Within r2SCAN, AuBe5-type ZrNi5 (F-43m) is found to have a unit-cell volume (Z = 4) of 293.5 Å³.
Within r2SCAN, Ba3Tc2O8 (R-3m) is found to have a cell volume V (hexagonal axes) of 656.4 Å³, a number of atoms in the cell of 39 and a volume per atom of 16.83 Å³.
Within PET-OMat-S (machine-learned potential), IrCo4 (C2/m) is found to have a cell volume V of 117.2 Å³, a number of formula units Z of 2 and a volume per atom of 11.72 Å³.
Within r²SCAN+rVV10, AgAl2AsSe2 (I-4m2) is found to have a volume of the conventional unit cell of 285.6 Å³ and a number of formula units Z of 2.
BeZnTe2 (R3m) was studied in MACE-MPA-0 (machine-learned potential), where its unit cell volume (hexagonal axes, Z = 3) equals 315.1 Å³ and its volume per atom equals 26.26 Å³.
Rb3(CN)2Br (P-3m1) was studied in r2SCAN, where its unit cell volume equals 244.2 Å³ and its number of atoms in the cell equals 8.
CoNi3Si8 (R-3m) was studied in CHGNet 0.3.0 (machine-learned potential), where its unit-cell volume (hexagonal axes) equals 471.5 Å³ and its number of formula units Z equals 3.
Ti3Pt (Pm-3n) was studied in PBE, where its unit cell volume equals 128.4 Å³, its number of formula units Z equals 2 and its volume per atom equals 16.05 Å³.
Within r²SCAN+U+rVV10, MnZrBr6 (R-3) is found to have a unit cell volume (hexagonal axes) of 680.2 Å³ and a number of atoms in the cell of 24.
Within r²SCAN+rVV10, KLaO2 (R-3m) is found to have a cell volume (hexagonal axes, Z = 3) of 219.7 Å³.
magnesium germanium nitride (MgGeN2) (P3m1) was studied in LDA, where its cell volume (Z = 1) equals 46.72 Å³.
Within rVV10, RhClI2 (C2/m) is found to have a unit cell volume (Z = 4) of 483.6 Å³.
Ti6PdSe2 (P-62m) was studied in PET-OMat-S (machine-learned potential), where its unit-cell volume equals 147.8 Å³ and its number of atoms in the cell equals 9.
Within PET-OMAD-S (machine-learned potential), Ga2Al2As3P (Cmm2) is found to have a volume of the unit cell of 354.5 Å³ and a number of formula units Z of 2.
K4BiSb3S4Se4 (Cm) was studied in PBEsol, where its cell volume V equals 871.1 Å³, its number of formula units Z equals 2 and its volume per atom equals 27.22 Å³.
Within MACE-MPA-0 (machine-learned potential), nickel monoboride (NiB) (Cmcm) is found to have a unit cell volume of 63.52 Å³ and a number of atoms in the cell of 8.